First-principles data

[anisotropic Eliashberg theory in PBEsol] Ta2Al4C5 (space group R-3m): superconducting temperature by anisotropic Eliashberg theory = 3.6 K
[anisotropic Eliashberg theory in PBEsol] Ti3NbN4 (space group #194): superconducting temperature by anisotropic Eliashberg theory = 12.8 K